Calculated properties

Tb2RuB6 (Pbam, orthorhombic), boron–ruthenium anti-site defect pair, charge: 0; r²SCAN; formation energy of a close antisite pair 4.15 eV
LiZnCdGaSe4 (I-4, tetragonal), (110) biaxial strain, ε∥ = +2.25%, ε⊥ = 0; GLLB-SC; computed E_gap 2.46 eV
Y8As3PS4 (R-3m); r²SCAN; enthalpy of formation -2.09 eV per atom
GdU4N4S5 (I4/mmm, tetragonal); r²SCAN; computed E_gap 0.00 eV
HfZr8Co2 (P-1, triclinic); r²SCAN; total magnetic moment per atom 0.00 Bohr magnetons per atom
Li3Cl2At (Imm2, orthorhombic), -2.4% (001) biaxial strain; HSE06; computed minimum direct band gap 4.065 eV
Cu2PdZn4 (I4/mmm, tetragonal); PET-OMAD-S (machine-learned potential); enthalpy of formation -0.17 eV per atom
Ca2Al2Sn2O9 (Pbcn, orthorhombic), Al vacancy; r²SCAN with HSE06 band edges (remark: further charges may be stable); unpaired electron number in the q = +3 state 0.00; unpaired electron number in the q = +2 state 1; unpaired electron number in the q = +1 state 0.00; unpaired electron number in the q = 0 state 1; unpaired electron number in the q = -2 state 1; unpaired electron number in the q = -3 state 0.00
Zr3O3N2 (Cmcm, orthorhombic), N vacancy, in the growth limit that most favours this defect; r²SCAN with HSE06 band edges; E_f(q = +3, EF = E_VBM) -3.99 eV; E_f(q = +2, EF = E_VBM) -2.34 eV; E_f(q = +1, EF = E_VBM) -0.15 eV
BaIn2Sb (P4mm); PET-OMat-S (machine-learned potential); frequency of the lowest Γ-point optical mode (negative values denote imaginary frequencies) 58.18 cm-1
HfNi7 (Fm-3m, cubic); r²SCAN; total magnetic moment per atom 0.40 Bohr magnetons per atom
Ti3Cu5ZnIn (R3m, rhombohedral); r²SCAN (remark: the magnetic order is undecided); total magnetic moment per atom 0.00 Bohr magnetons per atom